First-principles data

According to r2SCAN meta-GGA, Ca₂GeO₄ (Fddd) has a splitting of the top two valence bands of 0.12 eV.

According to MS-B86bl, the point defect V_Ti× in Ti₂MoAl (P4/mmm) (32-atom supercell, elemental reference states) (remark: doubtful: it includes the strain energy of another functional's geometry) has a formation energy E_f of 3.54 eV.

At the r2SCAN+rVV10 level, Mn₂ZrTe₄ (C2/m) shows an electronic density of states at the Fermi level N(EF) of 0.056 per eV per atom.

At the HSE06 with spin–orbit coupling level, BiGaSe₃ (Ama2) shows an electrical conductivity per relaxation time σ/τ of the undoped material at 900 K of 0.00065 ×10¹⁸ per Ω m s.